Computed values

tetragonal CuLa2Pt3Zn4 (P-4m2) / DFT (r2SCAN) / σ_abs/V for a small spherical nanoparticle in water at λ = 400–700 nm 22 μm²/μm³ / σ_abs/V for a small spherical nanoparticle in water at λ = 700–1350 nm 4.8 μm²/μm³
monoclinic CoInY (C2/m) / PET-OMat-S (machine-learned potential) (remark: without LO-TO splitting) / highest-frequency Γ mode without LO–TO splitting 221 cm⁻¹
CaAl2Te4 (P4/nbm), +1% biaxial strain in the (001) plane / DFT-PBEsol / ΔE vs. the undeformed cell 1.102 meV atom⁻¹ / average in-plane stress (tensile positive) 0.571 GPa
hexagonal BaCaPd4Sn2 (P-6m2) / DFT (r2SCAN) / imaginary part of the dielectric constant due to interband transitions at 0.5 eV 43 / imaginary part of the dielectric constant due to interband transitions at 0.75 eV 18 / imaginary part of the dielectric constant due to interband transitions at 1 eV 16 / imaginary part of the dielectric constant due to interband transitions at 1.25 eV 10 / imaginary part of the dielectric constant due to interband transitions at 1.5 eV 6.4 / imaginary part of the dielectric constant due to interband transitions at 2 eV 6.0